Calculated properties

According to r2SCAN, monoclinic Sn2Zn4Ca3 (space group C2/m) has a computed band gap of 0.0 eV. At the HSE06 level, tetragonal AuAg (space group I41/amd) shows a computed band gap of 0.0 eV.